Computed values

With GGA-PBE, we obtain for Th8S7 (space group Fm-3m, no. 225) a unit cell volume (60 atoms) of 1475 Å³.
With GGA-PBEsol, we obtain for EuCd2As2 (space group P-3m1, no. 164) a conventional cell volume of 120.0 Å³ and a number of formula units Z of 1.
Calculations on BiSc(BO3)2 (space group R-3, no. 148) with HSE yield a cell volume V (hexagonal axes, 30 atoms) of 342.0 Å³.
With GGA-PBE, we obtain for niccolite (nickel arsenide) a unit cell volume of 58.44 Å³ and a number of formula units Z of 2.